With r2SCAN meta-GGA, we obtain for Na2Al2SSe3 (C2) a cell volume V (16 atoms) of 403.0 Å³ and a volume per atom of 25.19 Å³.
Calculations on Ni6Mn5Fe (C2/m, no. 12) with HSE06 hybrid DFT (remark: doubtful: it relaxed to a cell whose proportions differ from the given one's by over 8%) yield a cell volume V (24 atoms) of 313.1 Å³ and a volume per atom of 13.04 Å³.
Calculations on IrTeSe4 (C2/m, no. 12) with r2SCAN+rVV10 yield a cell volume V (12 atoms) of 276.1 Å³.
With PBE+D3(BJ), we obtain for Ta3VS7Se (P3m1, no. 156) a cell volume V (Z = 1) of 217.2 Å³.
With r2SCAN meta-GGA, we obtain for Fe6Ge2B (P-62m, no. 189) a cell volume V (Z = 1) of 102.2 Å³ and a volume per atom of 11.36 Å³.
Calculations on Rb2GeSb2 (Ibam, no. 72) with r2SCAN meta-GGA yield a cell volume V of 812.8 Å³, a number of formula units Z of 4 and a volume per atom of 40.64 Å³.
With MACE-MPA-0 (machine-learned potential), we obtain for WFeCo4Al2 (R-3m, no. 166) a cell volume V (hexagonal axes, Z = 3) of 290.8 Å³.
Calculations on GaAuBi2 (R3m, no. 160) with AM05 yield a cell volume V (hexagonal axes) of 382.5 Å³ and a number of atoms in the cell of 12.
Calculations on ZrFe3 (P63/mmc, no. 194) with r2SCAN+rVV10 yield a cell volume V of 339.6 Å³ and a number of atoms in the cell of 24.
With GGA-PBEsol, we obtain for Ba6NiAu (P-31c, no. 163) a cell volume V of 750.8 Å³, a number of formula units Z of 2 and a volume per atom of 46.92 Å³.
Calculations on Ag2HgSnTe4 (I-42m, no. 121) with vdW-DF2 yield a cell volume V (Z = 2) of 619.3 Å³.
With r2SCAN+rVV10, we obtain for Rb3Sb2I6Br3 (P-3m1) a cell volume V of 580.0 Å³ and a number of formula units Z of 1.
Calculations on MgCuVO4 (Cmcm) with r2SCAN meta-GGA yield a cell volume V of 307.0 Å³, a number of atoms in the cell of 28 and a volume per atom of 10.97 Å³.
With r2SCAN+U, we obtain for NiGaO(AsO4) (C2/c, no. 15) a cell volume V (32 atoms) of 364.5 Å³ and a volume per atom of 11.39 Å³.
Calculations on CdAl4Sb4Te (R3m, no. 160) with PET-OMAD-S (machine-learned potential) yield a cell volume V (hexagonal axes, Z = 3) of 900.5 Å³.
Calculations on BaCa2O3 (Immm, no. 71) with r2SCAN meta-GGA yield a cell volume V (Z = 2) of 202.9 Å³.
With r2SCAN meta-GGA, we obtain for YbS2 (Pa-3) a cell volume V of 280.0 Å³ and a number of formula units Z of 4.
With SCAN+rVV10, we obtain for ordered Ge0.75Si0.25O2 (Cmmm, no. 65) a cell volume V (24 atoms) of 213.2 Å³ and a volume per atom of 8.882 Å³.
Calculations on Ag5F4Cl (I4/m) with PET-MAD-S 1.6 (machine-learned potential) yield a cell volume V of 316.9 Å³ and a number of atoms in the cell of 20.
Calculations on vacancy-ordered double perovskite Cs2ZrBr6 with PET-OMat-S (machine-learned potential) yield a cell volume V (36 atoms) of 1425 Å³.
Calculations on BaPbCdO2Br2 (Cm, no. 8) with SevenNet-l3i5 (machine-learned potential) yield a cell volume V (14 atoms) of 365.4 Å³.
With r2SCAN meta-GGA, we obtain for Sn4SiGeP8 (Pm, no. 6) a cell volume V of 361.0 Å³ and a number of formula units Z of 1.
Calculations on KNaAs2Te2O12 (P2, no. 3) with r2SCAN+rVV10 yield a cell volume V of 241.7 Å³ and a number of formula units Z of 1.
Calculations on TaRu3 (I4/mmm, no. 139) with GGA-PBEsol yield a cell volume V of 114.9 Å³ and a number of atoms in the cell of 8.
With MS0, we obtain for Li2PbGeSe2S2 (Fmm2, no. 42) a cell volume V (Z = 4) of 719.4 Å³ and a volume per atom of 22.48 Å³.
With r2SCAN+rVV10, we obtain for GeOF2 (Cmc21) a cell volume V (16 atoms) of 171.0 Å³.
With HSE06 hybrid DFT, we obtain for AuIn4P2 (C2/m, no. 12) (remark: doubtful: it relaxed to a cell whose proportions differ from the given one's by over 8%) a cell volume V of 354.4 Å³, a number of formula units Z of 2 and a volume per atom of 25.32 Å³.
Calculations on Mg2ZnTeO6 (R3) with HSE06 hybrid DFT yield a cell volume V (hexagonal axes) of 320.7 Å³ and a number of atoms in the cell of 30.
With r2SCAN+rVV10, we obtain for RuSbTe4 (P2/m, no. 10) a cell volume V (Z = 13) of 2138 Å³.
Calculations on GeGaSb3Te7 (P3m1) with rev-vdW-DF2 yield a cell volume V (12 atoms) of 364.8 Å³.
With r2SCAN meta-GGA, we obtain for W3MoS8 (P-6m2, no. 187) a cell volume V of 228.8 Å³ and a number of formula units Z of 1.
Calculations on B3 MgSe with MACE-MPA-0 (machine-learned potential) yield a cell volume V (8 atoms) of 216.7 Å³.